We ran r2SCANh on NbO2 in P-1 and found that its cell volume is 332.2 Å³ and its number of atoms in the cell is 24. When Ba2Au4AlGaGe2 in C222 is calculated with r2SCAN+rVV10, the unit cell volume is 454.2 Å³ and the number of formula units Z is 2. We ran r²SCAN on Li5Pd4As in P4/m and found that its unit cell volume is 137.6 Å³ and its number of atoms in the cell is 10. We ran r²SCAN on Mg2Nb3W5 in Cmcm and found that its conventional cell volume is 2843 Å³ and its number of formula units Z is 16. We ran PET-OMAD-S (machine-learned potential) on B5AlN6 in P3m1 and found that its conventional cell volume (Z = 1) is 79.44 Å³. We ran r²SCAN on CaCuP in P6_3/mmc and found that its cell volume is 110.3 Å³, its number of formula units Z is 2 and its volume per atom is 18.38 Å³. We ran PBE+D3(BJ) on B4N3As in Imm2 and found that its volume of the conventional unit cell is 173.6 Å³, its number of formula units Z is 2 and its volume per atom is 10.85 Å³. When PrRu4P12 in Im-3 is calculated with MS2, the unit cell volume is 522.2 Å³ and the number of atoms in the cell is 34. We ran PET-OMAD-S (machine-learned potential) on Sc2SiTe in R-3m and found that its unit cell volume (hexagonal axes, Z = 3) is 266.8 Å³. We ran HSE on alpha-GeS and found that its cell volume V (8 atoms) is 175.4 Å³. We ran GGA-PBEsol on Mg3Y2 in P4/mmm and found that its volume of the conventional unit cell (Z = 2) is 257.6 Å³. When alpha-Bi2SeO5 is calculated with r2SCAN+D3(BJ), the cell volume V is 1013 Å³ and the number of atoms in the cell is 64.